Computed values

Crystal & Symmetry & System & Theory & E − E(Cm ordering) [meV/atom] \\
\hline
MoWCoNi₂Si₄ & C2 & C2 chemical order, 0% hetero-pairs & SevenNet-l3i5 (machine-learned potential) & 0.365 \\